formula	symmetry	functional	energy above hull (E_hull) [meV per atom]	atomization energy per atom [eV atom⁻¹]	Fermi-level density of states [per eV per atom]	band-structure Sommerfeld coefficient γ_band [mJ/(mol K²)]	density [g/cm³]	formation energy E_f calculated with spin–orbit coupling (SOC) [eV atom⁻¹]
tetragonal Ge₅SbTe₄	I4/mmm, #139	r2SCAN+rVV10	100	3.28	0.28	6.6	6.47	0.037